DFT results

crystal & space group & system & theory & remark & result & experiment \\
\hline
trigonal tungsten semicarbide (10$\bar{1}$0) & P$\bar{3}$1m, No. 162 & half a layer of W$_2$C termination above W$_2$C & DFT (r2SCAN) & - & surface formation energy 3.16 J m⁻² & - \\
orthorhombic SnH$_3$Cl & Cmc2$_1$, No. 36 & - & DFT-LDA & doubtful: it includes the strain energy of another functional's geometry & E$_{form}$ -0.19 eV atom⁻¹ & - \\
triclinic Cd(H$_2$PO$_3$)$_2$·H$_2$O & P$\bar{1}$, No. 2 & positive charge carriers (holes) & r2SCAN + spin-orbit coupling & - & thermopower at room temperature for a doping level of 1e+18 cm⁻³ 703 μV K⁻¹; thermopower at room temperature for a doping level of 1e+19 cm⁻³ 505 μV K⁻¹; thermopower at room temperature for a doping level of 1e+20 cm⁻³ 308 μV K⁻¹; thermopower at room temperature for a doping level of 1e+21 cm⁻³ 122 μV K⁻¹ & - \\
monoclinic BaAu$_2$BiP & P2$_1$/m, No. 11 & - & r2SCAN+rVV10 & - & optical absorption per unit volume of a small spherical particle in water between 400 and 700 nm 15 μm²/μm³; optical absorption per unit volume of a small spherical particle in water between 700 and 1350 nm 8.5 μm²/μm³ & - \\
cubic CeIn$_3$ & Pm$\bar{3}$m, No. 221 & - & BEEF-vdW & - & E$_{form}$ -0.42 eV atom⁻¹ & formation enthalpy -47.88 kcal/mol (AuCu3 type, 298 K, DTA) \\
stannite Cu$_2$CdGeTe$_4$ & - & Sb on the Ge site (Sb$_{Ge}$) & r2SCAN+rVV10 with HSE06 band edges & - & zero-phonon line for hole capture in charge state 0 0.48 eV; relaxation energy E$_{rel}$ (hole capture, initial charge 0) 0.10 eV; mean energy of the phonons coupled to hole capture by a centre of charge 0 15 meV; lower bound on the Huang–Rhys factor S for hole capture in charge state 0 7.0; classical barrier ΔE$_b$ for non-radiative hole capture in the 0 charge state 0.34 eV; PL band maximum ħω_max for radiative capture of a VBM hole in charge state 0 0.38 eV & - \\
cubic barium samarium niobate & Fm$\bar{3}$m, No. 225 & - & DFT (r2SCAN) & - & conduction-band density-of-states effective mass 5.4 m₀; effective conduction band density of states (300 K) 3.1e+20 cm⁻³; gap to the next-higher conduction band 0.00 eV; hole effective mass 2.4 m₀; m$_{dh}$* 7.6 m₀; N$_v$ at room temperature 5.2e+20 cm⁻³ & - \\
HfCo4Sn & F-43m & - & DFT (r2SCAN) & - & cell volume per atom 13.7 Å^3/atom & - \\